First-principles data

Na2AuCoO4 (Pm) (at 6 GPa) was studied in PBEsol, where its longest Au bond length in the first coordination shell equals 1.975 Å and its volume change equals -12.63 %.
Within r2SCAN, Sc6TeO12 (R-3) is found to have a V/N of 11.4 A^3/atom.
Within r2SCAN, BaAuSn2 (Cmcm) is found to have a mean imaginary part of the interband dielectric function from 800 to 2500 nm of 21.
AuS (C2/m) was studied in r2SCAN+rVV10, where its effective mass of electrons equals 0.33 m0.